Simulation summary

We ran DFT-r2SCAN on Au4Zn2In (Cmcm, no. 63) and found that its number of electrons in occupied 5d states per Au atom is 9.7, its centroid of the occupied Au 5d PDOS (E_F = 0) is -4.95 eV, its number of electrons in occupied 3d states per Zn atom is 10, its centroid of the occupied Zn 3d PDOS (E_F = 0) is -7.82 eV, its number of electrons in occupied 5s states per In atom is 1.4 and its centroid of the occupied In 5s PDOS (E_F = 0) is -5.94 eV. We ran r2SCAN+U on MnFe(PO4)2 (Pmn2_1, no. 31) (calculated at 300 K) and found that its median mean free path of heat-carrying phonons is 26 nm, its median velocity of the phonons responsible for heat conduction is 3.4 km/s and its median τ_ph (heat carriers) is 7.1 ps. When AlInGa2As3Sb (Amm2, no. 38) (+1.5% (001) biaxial strain) is calculated with DFT-r2SCAN, the cell length a is 4.220 angstrom, the lattice constant b is 8.492 angstrom, the lattice constant c is 11.67 angstrom, the mass per unit volume is 4.986 g/cm³, the mean nearest-neighbour (NN) spacing is 2.543 angstrom and the minimum distance from In to its nearest neighbors is 2.605 angstrom. We ran DFT-r2SCAN on Mn3Ti3Se8 (R-3m) and found that its volume per atom is 23 A^3/atom. When the (10-14) surface of ZnScGaO4 (R3m) is calculated with r2SCAN+rVV10 (remark: may be polar), the E_surf is 1.7 J/m². When Ca3Au3In (Pnma) is calculated with DFT-r2SCAN, the elastic modulus c11 is 80.9 GPa, the elastic modulus c12 is 53.6 GPa, the elastic modulus c13 is 37.0 GPa, the elastic modulus c22 is 86.4 GPa, the elastic modulus c23 is 54.3 GPa and the elastic modulus c33 is 70.6 GPa. When a Cd substitutional on In in Tl3In2I5 (C2/m, no. 12) (substitution level 1/6) is calculated with DFT-PBEsol, the net spin magnetisation per cell is 1 μ_B and the maximum site-projected spin moment is 0.388 μ_B. We ran HSE12s on eta-AuSn4 (Ccce) (+1.6% uniaxial strain along [001]) and found that its lowest ω_opt(Γ) (< 0 if imaginary) is 30.73 cm^-1. When a-Al–B–Mg–O (17.2 at.% Al, 15.5 at.% B, 9.2 at.% Mg and 58.2 at.% O) is calculated with r2SCAN+rVV10 (remark: a learned potential made the glass; this method failed its lab check; its conductivities tend to be low), the κ_AF(300 K) is 1.05 W/mK and the thermal diffusivity at 300 K is 0.462 mm²/s. We ran DFT-r2SCAN on HoAg2In (Fm-3m) and found that its real part of the dielectric function at 633 nm is 0.41 and its ε_2 at 633 nm is 23. When Ba12Au6Sn (Im-3, no. 204) is calculated with DFT-r2SCAN, the shear modulus G is 8.4 GPa, the modulus of elasticity is 21.8 GPa, the Poisson's ratio is 0.30, the mass per unit volume is 6.33 g/cm³, the bulk modulus is 18.2 GPa and the elastic anisotropy (universal index) is 0.49. When Cs2NaNbOCl5 (I4mm) is calculated with SevenNet-0 (machine-learned potential), the bulk modulus K is 19 GPa. When RhIrGa4 (I4_1/amd, no. 141) is calculated with DFT-r2SCAN, the unscreened Drude plasma energy is 7.12 eV, the lowest plasmon energy is 15.62 eV, the −Re(ε)/Im(ε) at a wavelength of 633 nm is 1.0, the α_s (opaque sample) is 28 %, the luminous transmittance of a 10 nm thick film is 37 % and the hyperbolic spectral bandwidth Δ(ħω) is 0.00 eV. When CmHAt2 (P6_3/mmc, no. 194) is calculated with r2SCAN+rVV10, the χ (monolayer) is 3.11 eV, the monolayer thickness t (top to bottom atomic plane) is 4.48 angstrom, the monolayer strain on release from the crystal is 0.0 %, the bulk interlayer spacing is 7.99 angstrom and the closest interlayer contact distance is 4.24 angstrom. When BaSc2F8 (C2, no. 5) is calculated with DFT-r2SCAN, the maximum polar-mode LO frequency ω_LO is 633 cm^-1. When SrHf3N4 (P6_3/mmc, no. 194) is calculated with DFT-r2SCAN, the volume per atom is 13 A^3/atom.